LaNi12B6 (Cmc21) was studied in AM05, where its total magnetic moment per atom equals 0.0 Bohr magnetons per atom.
Within HSE06, As2B7N5 (I-4m2) (in the B7N5P2 lattice) is found to have a calculated band gap E_g of 0.8 eV.